melt-quenched amorphous Se0.86As0.14 / r2SCAN+rVV10 (remark: a learned potential made the glass; this method failed its lab check; its conductivities tend to be low) / Allen–Feldman κ at 100 K 0.123 W/m·K / Allen–Feldman κ at 150 K 0.129 W/m·K / Allen–Feldman κ at 200 K 0.131 W/m·K / Allen–Feldman κ at 250 K 0.133 W/m·K / Allen–Feldman κ at 400 K 0.134 W/m·K / Allen–Feldman κ at 500 K 0.135 W/m·K
melt-quenched amorphous Hf0.65La0.19Ti0.16O1.9 / r2SCAN+rVV10 (remark: a learned potential made the glass; this method failed its lab check; its conductivities tend to be low) / Allen–Feldman κ at 100 K 0.403 W/m·K / Allen–Feldman κ at 150 K 0.558 W/m·K / Allen–Feldman κ at 200 K 0.676 W/m·K / Allen–Feldman κ at 250 K 0.761 W/m·K / Allen–Feldman κ at 400 K 0.898 W/m·K / Allen–Feldman κ at 500 K 0.940 W/m·K
melt-quenched amorphous Te0.56Sb0.27S0.12Ge0.05 / r2SCAN+rVV10 (remark: a learned potential made the glass; this method failed its lab check; its conductivities tend to be low) / Allen–Feldman κ at 600 K 0.151 W/m·K
melt-quenched amorphous Sn0.57In0.2Ga0.14Zn0.09O1.74 / r2SCAN+rVV10 (remark: a learned potential made the glass; this method failed its lab check; its conductivities tend to be low) / Allen–Feldman κ at 600 K 0.954 W/m·K
amorphous Hf64Al36 oxynitride with 21% N / r2SCAN+rVV10 (remark: a learned potential made the glass; this method failed its lab check; its conductivities tend to be low) / Allen–Feldman κ at 100 K 0.371 W/m·K / Allen–Feldman κ at 150 K 0.528 W/m·K / Allen–Feldman κ at 200 K 0.654 W/m·K / Allen–Feldman κ at 250 K 0.750 W/m·K / Allen–Feldman κ at 400 K 0.913 W/m·K / Allen–Feldman κ at 500 K 0.966 W/m·K
melt-quenched amorphous Ge0.4Se0.33Si0.27 / r2SCAN+rVV10 (remark: a learned potential made the glass; this method failed its lab check; its conductivities tend to be low) / Allen–Feldman κ at 100 K 0.211 W/m·K / Allen–Feldman κ at 150 K 0.233 W/m·K / Allen–Feldman κ at 200 K 0.243 W/m·K / Allen–Feldman κ at 250 K 0.249 W/m·K / Allen–Feldman κ at 400 K 0.255 W/m·K / Allen–Feldman κ at 500 K 0.256 W/m·K
melt-quenched amorphous Se0.56Si0.44 / r2SCAN+rVV10 (remark: a learned potential made the glass; this method failed its lab check; its conductivities tend to be low) / Allen–Feldman κ at 100 K 0.145 W/m·K / Allen–Feldman κ at 150 K 0.163 W/m·K / Allen–Feldman κ at 200 K 0.173 W/m·K / Allen–Feldman κ at 250 K 0.180 W/m·K / Allen–Feldman κ at 400 K 0.189 W/m·K / Allen–Feldman κ at 500 K 0.191 W/m·K
melt-quenched amorphous Hf0.85Ta0.09Si0.06O2.04 / r2SCAN+rVV10 (remark: a learned potential made the glass; this method failed its lab check; its conductivities tend to be low) / Allen–Feldman κ at 600 K 1.00 W/m·K
melt-quenched amorphous silicon strontium oxynitride (Sr/(Si+Sr) = 0.3, N/(N+O) = 0.67) / r2SCAN+rVV10 (remark: a learned potential made the glass; this method failed its lab check; its conductivities tend to be low) / Allen–Feldman κ at 600 K 0.911 W/m·K
melt-quenched amorphous Te0.5Ge0.35Se0.15 / r2SCAN+rVV10 (remark: a learned potential made the glass; this method failed its lab check; its conductivities tend to be low) / Allen–Feldman κ at 600 K 0.143 W/m·K
amorphous Ag23Sb23Se27Te27 / r2SCAN+rVV10 (remark: a learned potential made the glass; this method failed its lab check; its conductivities tend to be low) / Allen–Feldman κ at 600 K 0.177 W/m·K
melt-quenched amorphous silicon-carbon-nitrogen-hydrogen (29 at.% Si, 36 at.% C, 9 at.% N and 26 at.% H, mass density 1.934 g cm⁻³) / r2SCAN+rVV10 (remark: a learned potential made the glass; this method failed its lab check; its conductivities tend to be low) / Allen–Feldman κ at 600 K 0.819 W/m·K
melt-quenched amorphous Te0.52As0.48 / r2SCAN+rVV10 (remark: a learned potential made the glass; this method failed its lab check; its conductivities tend to be low) / Allen–Feldman κ at 600 K 0.133 W/m·K
melt-quenched amorphous Al0.45La0.32Hf0.23O1.61 / r2SCAN+rVV10 (remark: a learned potential made the glass; this method failed its lab check; its conductivities tend to be low) / Allen–Feldman κ at 100 K 0.372 W/m·K / Allen–Feldman κ at 150 K 0.519 W/m·K / Allen–Feldman κ at 200 K 0.628 W/m·K / Allen–Feldman κ at 250 K 0.707 W/m·K / Allen–Feldman κ at 400 K 0.834 W/m·K / Allen–Feldman κ at 500 K 0.874 W/m·K
amorphous Zr79La21 oxynitride with 11% N / r2SCAN+rVV10 (remark: a learned potential made the glass; this method failed its lab check; its conductivities tend to be low) / Allen–Feldman κ at 100 K 0.448 W/m·K / Allen–Feldman κ at 150 K 0.628 W/m·K / Allen–Feldman κ at 200 K 0.755 W/m·K / Allen–Feldman κ at 250 K 0.842 W/m·K / Allen–Feldman κ at 400 K 0.974 W/m·K / Allen–Feldman κ at 500 K 1.01 W/m·K
an amorphous solid of 65.0% TeO2, 15.0% Li2O, 20.0% ZnO by moles / r2SCAN+rVV10 (remark: a learned potential made the glass; this method failed its lab check; its conductivities tend to be low) / Allen–Feldman κ at 100 K 0.296 W/m·K / Allen–Feldman κ at 150 K 0.376 W/m·K / Allen–Feldman κ at 200 K 0.432 W/m·K / Allen–Feldman κ at 250 K 0.471 W/m·K / Allen–Feldman κ at 400 K 0.533 W/m·K / Allen–Feldman κ at 500 K 0.553 W/m·K
melt-quenched amorphous Te0.58Ge0.33As0.09 / r2SCAN+rVV10 (remark: a learned potential made the glass; this method failed its lab check; its conductivities tend to be low) / Allen–Feldman κ at 600 K 0.145 W/m·K
melt-quenched amorphous Se0.42As0.39S0.19 / r2SCAN+rVV10 (remark: a learned potential made the glass; this method failed its lab check; its conductivities tend to be low) / Allen–Feldman κ at 100 K 0.131 W/m·K / Allen–Feldman κ at 150 K 0.140 W/m·K / Allen–Feldman κ at 200 K 0.144 W/m·K / Allen–Feldman κ at 250 K 0.146 W/m·K / Allen–Feldman κ at 400 K 0.148 W/m·K / Allen–Feldman κ at 500 K 0.148 W/m·K
amorphous As33Ga12Se55 / r2SCAN+rVV10 (remark: a learned potential made the glass; this method failed its lab check; its conductivities tend to be low) / Allen–Feldman κ at 600 K 0.166 W/m·K
melt-quenched amorphous Zr0.62Ti0.38O2 / r2SCAN+rVV10 (remark: a learned potential made the glass; this method failed its lab check; its conductivities tend to be low) / Allen–Feldman κ at 600 K 1.27 W/m·K
amorphous Ta52Ga35Nb13 oxide / r2SCAN+rVV10 (remark: a learned potential made the glass; this method failed its lab check; its conductivities tend to be low) / Allen–Feldman κ at 600 K 0.807 W/m·K
melt-quenched amorphous Hf0.9Al0.1O1.95 / r2SCAN+rVV10 (remark: a learned potential made the glass; this method failed its lab check; its conductivities tend to be low) / Allen–Feldman κ at 100 K 0.408 W/m·K / Allen–Feldman κ at 150 K 0.564 W/m·K / Allen–Feldman κ at 200 K 0.686 W/m·K / Allen–Feldman κ at 250 K 0.776 W/m·K / Allen–Feldman κ at 400 K 0.925 W/m·K / Allen–Feldman κ at 500 K 0.972 W/m·K
melt-quenched amorphous Si0.75Ca0.25O1.75 / r2SCAN+rVV10 (remark: a learned potential made the glass; this method failed its lab check; its conductivities tend to be low) / Allen–Feldman κ at 600 K 0.997 W/m·K
melt-quenched amorphous Se0.6Si0.19In0.14As0.07 / r2SCAN+rVV10 (remark: a learned potential made the glass; this method failed its lab check; its conductivities tend to be low) / Allen–Feldman κ at 600 K 0.152 W/m·K
melt-quenched amorphous silicon magnesium oxynitride (Mg/(Si+Mg) = 0.12, N/(N+O) = 0.59) / r2SCAN+rVV10 (remark: a learned potential made the glass; this method failed its lab check; its conductivities tend to be low) / Allen–Feldman κ at 600 K 1.53 W/m·K
melt-quenched amorphous Sn0.66Mg0.25Si0.09O1.75 / r2SCAN+rVV10 (remark: a learned potential made the glass; this method failed its lab check; its conductivities tend to be low) / Allen–Feldman κ at 600 K 0.925 W/m·K
melt-quenched amorphous Li2O-GeO2 (molar ratio 5:95) / r2SCAN+rVV10 (remark: a learned potential made the glass; the cells have voids; this method failed its lab check; its conductivities tend to be low) / Allen–Feldman κ at 100 K 0.358 W/m·K / Allen–Feldman κ at 150 K 0.452 W/m·K / Allen–Feldman κ at 200 K 0.508 W/m·K / Allen–Feldman κ at 250 K 0.546 W/m·K / Allen–Feldman κ at 400 K 0.609 W/m·K / Allen–Feldman κ at 500 K 0.631 W/m·K
melt-quenched amorphous S0.53Ge0.47 / r2SCAN+rVV10 (remark: a learned potential made the glass; this method failed its lab check; its conductivities tend to be low) / Allen–Feldman κ at 100 K 0.202 W/m·K / Allen–Feldman κ at 150 K 0.227 W/m·K / Allen–Feldman κ at 200 K 0.240 W/m·K / Allen–Feldman κ at 250 K 0.247 W/m·K / Allen–Feldman κ at 400 K 0.256 W/m·K / Allen–Feldman κ at 500 K 0.258 W/m·K
melt-quenched amorphous Zn0.56Ge0.3Sn0.14O1.44 / r2SCAN+rVV10 (remark: a learned potential made the glass; this method failed its lab check; its conductivities tend to be low) / Allen–Feldman κ at 600 K 0.835 W/m·K
amorphous Si75Ba15Al10 oxynitride with 16% N / r2SCAN+rVV10 (remark: a learned potential made the glass; the cells have voids; this method failed its lab check; its conductivities tend to be low) / Allen–Feldman κ at 100 K 0.377 W/m·K / Allen–Feldman κ at 150 K 0.542 W/m·K / Allen–Feldman κ at 200 K 0.660 W/m·K / Allen–Feldman κ at 250 K 0.746 W/m·K / Allen–Feldman κ at 400 K 0.898 W/m·K / Allen–Feldman κ at 500 K 0.952 W/m·K
melt-quenched amorphous Hf0.56La0.23Al0.21O1.78 / r2SCAN+rVV10 (remark: a learned potential made the glass; this method failed its lab check; its conductivities tend to be low) / Allen–Feldman κ at 100 K 0.386 W/m·K / Allen–Feldman κ at 150 K 0.535 W/m·K / Allen–Feldman κ at 200 K 0.649 W/m·K / Allen–Feldman κ at 250 K 0.731 W/m·K / Allen–Feldman κ at 400 K 0.864 W/m·K / Allen–Feldman κ at 500 K 0.906 W/m·K
melt-quenched amorphous Sn0.55Ga0.25Si0.2O1.88 / r2SCAN+rVV10 (remark: a learned potential made the glass; this method failed its lab check; its conductivities tend to be low) / Allen–Feldman κ at 100 K 0.413 W/m·K / Allen–Feldman κ at 150 K 0.554 W/m·K / Allen–Feldman κ at 200 K 0.648 W/m·K / Allen–Feldman κ at 250 K 0.714 W/m·K / Allen–Feldman κ at 400 K 0.817 W/m·K / Allen–Feldman κ at 500 K 0.849 W/m·K